DFT results

Ba₃MgPt₂O₉ in P6₃/mmc, hexagonal | DFT (r2SCAN) (remark: without LO-TO splitting) | highest Γ-point phonon frequency 721 cm-1
ZrTiPd2 in P4/mmm | SevenNet-l3i5 (machine-learned potential) (remark: without LO-TO splitting) | highest Γ-point phonon frequency 231 cm-1